Simulation summary

* Cu₄InB₆Se₆ (R-3), temperature: 300: DFT-HSE06 four-phonon scattering fraction for heat-carrying phonons at 300 K (BTE, HSE06) 12.2 %, cutoff MFP giving half of the total lattice thermal conductivity at 300 K by the BTE with the HSE06 hybrid functional 25.8 nm
* ordered Hf₀.₅Ti₀.₅Ge₂ (Amm2): DFT-r2SCAN volume-normalized absorption cross section of a small nanosphere in water (400–700 nm) 9.3 μm²/μm³, volume-normalized absorption cross section of a small nanosphere in water (700–1350 nm) 3.6 μm²/μm³
* NaCl(100) (Fm-3m) grown on Cs₂Se₃(010) (Cmc2₁): r²SCAN+rVV10 work of separation W_sep 0.244 J m-2, minimum interfacial distance 3.15 Å, interface dipole potential 0.954 eV
* Y2Cu4InGa3 (P-4m2): DFT-r2SCAN real dielectric function ε1(633 nm) -7.4, imaginary dielectric function ε2(633 nm) 8.3